We ran r²SCAN on Na4U3HfN8 (R-3m, #166) and found that its electron effective mass is 20.00 m_e. We ran r²SCAN on EuHf(AsO4)2 (C2) and found that its electron effective mass is 0.59 m_e. We ran r²SCAN on Pr3Si2S8Br (C2/c, #15) and found that its electron effective mass is 1.60 m_e. When BaCu2SnSe4 (barium copper tin selenide) (I222, #23) is calculated with r2SCAN+rVV10, the electron effective mass is 0.44 m_e. When beta-oxygen (-2% (0001) biaxial strain) is calculated with r2SCAN+D3(BJ), the electron effective mass is 2.71 m_e. When CsTlV2Br8 (R-3, #148) is calculated with r2SCAN+U+rVV10, the electron effective mass is 11.00 m_e. We ran AM05 on Y4ScAlN6 (C2/m, #12) (remark: doubtful: the gap is so narrow that the bands may be inverted) and found that its electron effective mass is 0.21 m_e. We ran r2SCAN+rVV10 on Tl2TaNbO2Br8 (P1) (remark: doubtful) and found that its electron effective mass is 0.99 m_e. When AlSCl (C2/m, #12) is calculated with r2SCAN+rVV10, the electron effective mass is 0.53 m_e. We ran HSE on In3Ga2PAs4 (Imm2, #44) and found that its electron effective mass is 0.04 m_e. When C9H20Br5N (I-4) is calculated with r2SCAN+rVV10, the electron effective mass is 0.96 m_e. When CsTaMoO6 (Imma, #74) is calculated with r²SCAN, the electron effective mass is 2.80 m_e. When Rb3RuO3 (Cmcm, #63) is calculated with r²SCAN, the electron effective mass is 22.00 m_e. When Ca2Ti7O16 (R-3, #148) is calculated with r²SCAN, the electron effective mass is 6.60 m_e. When Ba2Zn3CdO6 (C2, #5) is calculated with GGA-PBEsol, the electron effective mass is 0.28 m_e. We ran r2SCAN+U on MnTaO4 (P2/c, #13) and found that its electron effective mass is 1.70 m_e. We ran r²SCAN on Np2O2Te (I4/mmm) and found that its electron effective mass is 2.50 m_e. We ran r²SCAN on In2Hf2O7 (C2/m, #12) and found that its electron effective mass is 0.46 m_e. We ran r2SCAN+rVV10 on Na2Pb3S4 (C2/m, #12) and found that its electron effective mass is 0.49 m_e. When CdSnO2 (Pmm2, #25) (at 8 GPa) is calculated with rVV10, the electron effective mass is 0.29 m_e. When Ag2PdCl6 (Pnnm, #58) is calculated with r²SCAN, the electron effective mass is 4.50 m_e. We ran r²SCAN on BaCu2GeSeS3 (P1, #1) and found that its electron effective mass is 0.46 m_e. When Rb2NbI5Cl (I4mm, #107) is calculated with r2SCAN+rVV10, the electron effective mass is 1.30 m_e. We ran r2SCAN+rVV10 on CsKLi4Sb2 (Pmm2, #25) and found that its electron effective mass is 0.31 m_e. We ran r2SCAN+rVV10 on C12H12Br4CuN2 (P-1, #2) and found that its electron effective mass is 28.00 m_e. When Cs2SiF6 (cesium silicofluoride) (Fm-3m, #225) is calculated with TM, the electron effective mass is 0.52 m_e. When AcAgHg2F8 (I-4m2, #119) is calculated with r²SCAN, the electron effective mass is 0.49 m_e. When SrMoO3 (strontium molybdenum trioxide) (C2/m, #12) is calculated with r2SCAN+U, the electron effective mass is 1.10 m_e. We ran MVS on Na2PbSiSe4 (I-42m, #121) and found that its electron effective mass is 0.50 m_e. We ran r²SCAN on Li2ZnRhF8 (Cmmm, #65) and found that its electron effective mass is 34.00 m_e. When C19H15NO3S (P-1, #2) is calculated with r2SCAN+rVV10, the electron effective mass is 5.50 m_e. We ran r2SCAN+rVV10 on Ca2GaSbSe5 (Cmc21) and found that its electron effective mass is 0.25 m_e.